With r²SCAN, we obtain for RbPBr<sub>6</sub> [#12] a volume of the unit cell (Z = 2) of 555.9 Å³ and a volume per atom of 34.74 Å³.

Calculations on P<sub>4</sub>Se<sub>5</sub> [#33] with HSE06+D3 yield a volume of the unit cell of 891.4 Å³ and a number of atoms in the cell of 36.

Calculations on Ba2PbSrO4 [Cmmm] with HSE06 yield a volume of the unit cell (Z = 2) of 309.1 Å³.

Calculations on neodymium(III) oxide [#139] with r²SCAN yield a volume of the unit cell (Z = 2) of 162.3 Å³ and a volume per atom of 16.23 Å³.

Calculations on Pb<sub>2</sub>GeHgTe<sub>4</sub> [#65] with PET-MAD-S 1.6 (machine-learned potential) yield a volume of the unit cell of 509.2 Å³ and a number of formula units Z of 2.

With r²SCAN, we obtain for Cu<sub>2</sub>NiSiO<sub>5</sub> [#12] a volume of the unit cell (Z = 4) of 403.5 Å³.

With PBE, we obtain for zinc oxide a volume of the unit cell of 49.41 Å³ and a number of atoms in the cell of 4.

Calculations on FeCoPd<sub>6</sub> [#123] with PET-OMat-S (machine-learned potential) yield a volume of the unit cell (Z = 1) of 116.5 Å³.

With r2SCAN+rVV10, we obtain for NiTiNbSe<sub>6</sub> [#160] a volume of the unit cell (hexagonal axes, 27 atoms) of 572.7 Å³.

Calculations on Nb<sub>2</sub>ZrTaW<sub>4</sub>Si<sub>4</sub> [#38] with optB88-vdW yield a volume of the unit cell of 380.8 Å³, a number of atoms in the cell of 24 and a volume per atom of 15.87 Å³.

Calculations on Au2Al2C3 [R3m] with r²SCAN yield a volume of the unit cell (hexagonal axes, Z = 3) of 281.1 Å³.

Calculations on La2Y2Ge2O [I4/mmm] with r²SCAN yield a volume of the unit cell of 342.0 Å³ and a number of atoms in the cell of 14.

With HSE06, we obtain for LiDyO<sub>2</sub> [#62] a volume of the unit cell of 197.3 Å³ and a number of atoms in the cell of 16.

Calculations on hafnium monosulfide [#186] with LDA yield a volume of the unit cell (4 atoms) of 78.15 Å³ and a volume per atom of 19.54 Å³.

Calculations on BaYCu<sub>2</sub>Ge<sub>2</sub> [#164] with LDA yield a volume of the unit cell of 125.0 Å³ and a number of atoms in the cell of 6.

With r²SCAN, we obtain for WTiC<sub>2</sub> [#38] a volume of the unit cell (16 atoms) of 168.9 Å³.

With r²SCAN, we obtain for GaAl<sub>7</sub>O<sub>12</sub> [#148] a volume of the unit cell (hexagonal axes, 120 atoms) of 1037 Å³.

Calculations on Sn<sub>3</sub>Ge [#122] with HSE06 yield a volume of the unit cell of 402.2 Å³ and a number of formula units Z of 4.

Calculations on FrRbKNaOBr<sub>2</sub> [#44] with LDA yield a volume of the unit cell of 413.9 Å³ and a number of atoms in the cell of 14.

Calculations on Sc<sub>3</sub>RhO<sub>6</sub> [#146] with r2SCAN+rVV10 yield a volume of the unit cell (hexagonal axes, Z = 3) of 339.6 Å³.

Calculations on Tb<sub>5</sub>ZrN<sub>6</sub> [#12] with r²SCAN yield a volume of the unit cell of 343.4 Å³, a number of atoms in the cell of 24 and a volume per atom of 14.31 Å³.

With PBE, we obtain for CsCl-type CaCd a volume of the unit cell (Z = 1) of 56.66 Å³.

With PBEsol, we obtain for FeCdGa5 [Ama2] a volume of the unit cell (28 atoms) of 443.1 Å³.

Calculations on ReSeS [P-1] with vdW-DF3-opt2 yield a volume of the unit cell of 234.4 Å³ and a number of atoms in the cell of 12.